Computed values

With DFT (r2SCAN), we obtain for Mg₃TaN₄ (I4/mmm) a cell volume V (16 atoms) of 165.0 Å³ and a volume per atom of 10.31 Å³. With DFT (r2SCAN), we obtain for ZnSi2C2 (R3m) a unit cell volume (hexagonal axes) of 185.1 Å³ and a number of atoms in the cell of 15. Calculations on ordered ZnTe₀.₈Se₀.₂ (P3m1) with r²SCAN+rVV10 yield a volume of the unit cell of 539.6 Å³ and a number of atoms in the cell of 20. Calculations on LiBiO2 (P21/m) with PBEsol+D3(BJ) yield a unit-cell volume of 111.6 Å³ and a number of formula units Z of 2.